With r2SCAN meta-GGA, we obtain for a (101)-oriented surface of PrZnSbO [#129] (outermost layer Pr, subsurface ZnO, from the bulk band edges) (remark: 4f levels left out) a surface electron affinity of 2.49 eV. Calculations on EuAs2O6 [P-31m] with r2SCAN meta-GGA yield a nearest neighbours (As–O) of 1.85 Å and a nearest neighbours (Eu–O) of 2.49 Å. With r²SCAN with HSE06 band edges, we obtain for substitutional phosphorus on the silicon site in chalcopyrite MgSiAs₂ [#122] (remark: further charges may be stable) a transition level above valence band (+1/-1) of 1.44 eV and a transition level below conduction band (+1/-1) of 0.37 eV. With DFT (PBEsol), we obtain for Rb₂BaThS₄ [#10] (remark: doubtful) a hole mass (harmonic mean over directions) of 1.008 m_e. Calculations on SnZn2Sb2 [I4cm] with HSE06 hybrid DFT (remark: doubtful: it includes the strain energy of another functional's geometry) yield a formation energy of 0.03 eV/atom. With r2SCAN meta-GGA, we obtain for BaMgAl2Sn [Imm2] an electrons per atom (filled shells, Sn 5p) of 3.5 and a band centre from the Fermi level (filled shells, Sn 5p) of -2.62 eV. Calculations on Hg2As3Br [C2/c] with r²SCAN+rVV10 and r²SCAN yield a strongest infrared line of 71 cm-1, a strongest infrared line's intensity of 93.3 km/mol, a total infrared intensity of 393 km/mol and a highest polar longitudinal frequency of 255 cm-1. In the lab, unstrained ZnS (4H, P63mc) shows a band gap of 3.85 eV. With r2SCAN meta-GGA, we obtain for 4H-ZnS ((112̄0) biaxial strain, ε∥ = +1%, ε⊥ = 0) a calculated smallest direct gap of 2.626 eV. With r²SCAN+rVV10+SOC, we obtain for C49 HfSi₂ [#63] ((010) biaxial strain, ε = +1%) a density of states within about 0.2 eV of the Fermi level of 0.226 states/eV per atom, an energy relative to the unstrained cell of 3.069 meV/atom and a mean in-plane stress, positive in tension of 3.097 GPa. With r2SCAN meta-GGA, we obtain for Pb₄Zr₂Ta₂O₁₃ [#1] a refractive indices for light polarised (at θ = 87° from z and φ = −1° from x) of 2.326, a refractive indices for light polarised (at θ = 56° from z and φ = −93° from x) of 2.331 and a refractive indices for light polarised (at θ = 34° from z and φ = 93° from x) of 2.366. Calculations on Sc₂Se₃ [#71] (evaluated at temperature T = 300 K) with r2SCAN meta-GGA yield a cubic forces at classical thermal displacements percent of harmonic of 18, a four phonon percent of heat carrying phonons scattering of 9 and a tunnelling percent of conductivity of 2. With r2SCAN meta-GGA, we obtain for Ag₇Al₃ [#6] a mean Bader charge (Ag) of -0.37 e and a mean Bader charge (Al) of 0.86 e. With rMS-RPBEl, we obtain for orthorhombic NiGe ((001) biaxial strain, ε∥ = -3%, ε⊥ = 0) a density of states within about 0.2 eV of the Fermi level of 0.307 states/eV per atom. With r²SCAN + SOC, we obtain for Co₂NiPd₆ [#12] a magnetic anisotropy constant of 0.56 MJ/m³, a magnetic anisotropy energy of 0.14 meV per magnetic atom, a magnetic anisotropy field of 2.1 T, a magnetic hardness parameter of 1.25, a bound on the energy product of 89 kJ/m³ and a spin magnetisation of 0.67 T. With DD-RSH-CAM, we obtain for an oxygen vacancy in M-type LuTaO₄ (Wyck. 8f, x/a = 0.25, y/b = 0.47, z/c = 0.22) a transition level above valence band (+2/+1) of 4.29 eV, a transition level below conduction band (+2/+1) of 2.64 eV, a transition level above valence band (+1/0) of 4.61 eV, a transition level below conduction band (+1/0) of 2.33 eV, a transition level above valence band (0/-1) of 5.93 eV and a transition level below conduction band (0/-1) of 1.01 eV. With r²SCAN+rVV10, we obtain for Cs3Ag2PuBr9 [P-3m1] a sizes of spin moments (with spin-orbit coupling, Pu) of 4.12 μB. Calculations on ordered BaCd₀.₅Zn₀.₅OS [#156] with r²SCAN+rVV10 yield a shear modulus (Hill average) of 24.06 GPa, a Young's modulus (Hill average) of 63.89 GPa, an elastic constant C11 of 96.35 GPa, an elastic constant C12 of 54.06 GPa and an elastic constant C13 of 44.87 GPa. Calculations on Ca4RhP [P4/mmm] with r2SCAN meta-GGA yield a site moments (P) of 0.03 μB. Calculations on Ba₃BiO [#221] with r2SCAN meta-GGA yield an electron phonon coupling lambda of 0.40, a three lowest branches share of lambda of 16 %, a superconducting temperature of 0.19 K, a superconducting temperature anisotropic of 0.21 K, a superconducting temperature by McMillan's formula of 0.22 K and a superconducting temperature by Allen and Dynes formula of 0.22 K. With r2SCAN meta-GGA, we obtain for Ca2Pd3SnGe4 [P-4m2] a states at Fermi level with spin-orbit coupling of 0.33 per eV per atom. Calculations on a PdAs₂(111) (Pa3̄)/La₂O₂Se(0001) (P3̄m1) stack with r²SCAN+rVV10 with HSE06 band edges (remark: this method failed a lab check: a barrier's change between two metals on one substrate) yield an electron barrier of 1.75 eV and a hole barrier of 1.51 eV. Calculations on a random alloy of NbVₓP₁₋ₓO₅ (x = 0.5) [#62] with r2SCAN meta-GGA yield a formation energy of -2.70 eV/atom. Calculations on Ni3Ga [Fm-3m] with r2SCAN meta-GGA (remark: doubtful: the cell is unstable against strain in DFT) yield an elastic constant C11 of 178.9 GPa, an elastic constant C12 of 216.3 GPa and an elastic constant C44 of 143.1 GPa. With r²SCAN+rVV10, we obtain for Na₃Ac₂BiS₆ [#12] an energy above hull of 5 meV/atom, a cohesive energy of 4.37 eV/atom, a density of 4.96 g/cm³ and a formation energy with spin-orbit coupling of -1.668 eV/atom. Calculations on MnCo₃Al₂ [#123] with r2SCAN meta-GGA yield an elastic constant C13 of 119.4 GPa, an elastic constant C33 of 307.7 GPa, an elastic constant C44 of 153.9 GPa, a largest spin moment on one atom of 3.174 μB, a Poisson's ratio (Hill average) of 0.217 and a longitudinal speed of sound in a polycrystal of 7.041 km/s. Calculations on MgNiSn2O6 [R3] with PBEsol+DMFT yield a largest lasting moment of a d shell in the paramagnet of 1.888 μB and a largest instantaneous moment of a d shell of 1.919 μB. With r²SCAN+D3, we obtain for Na₂CdGe₂S₆ [#9] a lattice constant a of 7.222 Å, a lattice constant b of 12.607 Å, a lattice constant c of 11.547 Å and a cell angle β of 98.49 degrees. Calculations on KCuPdS5 [P21/m] with r2SCAN meta-GGA yield a quadrupole coupling size (Cu) of 12.4 MHz and a highest NQR line (Cu) of 6.19 MHz. With r2SCAN meta-GGA, we obtain for MgRh₁₄Cu [#123] a magnetic moment of 0.04 μB/atom. Calculations on Zr₂Ni₂P₃ [#12] with r2SCAN meta-GGA yield a nearest neighbours (Ni–P) of 2.21 Å and a nearest neighbours (Zr–P) of 2.63 Å. Calculations on Sr₂AmRuO₆ [#14] with r2SCAN meta-GGA yield a mean Bader basin volume (Sr) of 16.4 Å³, a mean Bader basin volume (Am) of 15.6 Å³, a mean Bader basin volume (Ru) of 10.5 Å³ and a mean Bader basin volume (O) of 13.3 Å³. Calculations on P42/nmc ZrO2(100) on I4/mmm Ba2ZrS4(001), fit 2 with r²SCAN+rVV10 with HSE06 band edges yield a valence offset (film less substrate) of -1.88 eV and a conduction offset (film less substrate) of 2.45 eV.